* CoTi2S4 (#12), P = 2 GPa: PBEsol+DMFT linear specific heat coefficient γ 22.638 mJ/(mol K²)
* Ba2Nb5O9 (#123), +2% (001) biaxial strain: PBEsol+DMFT linear specific heat coefficient γ 10.29 mJ/(mol K²)
* Co2PdNi2 (#139): PBEsol+DMFT linear specific heat coefficient γ 169.10 mJ/(mol K²)
* VW2MoSi8 (#123): PBEsol+DMFT linear specific heat coefficient γ 6.38 mJ/(mol K²)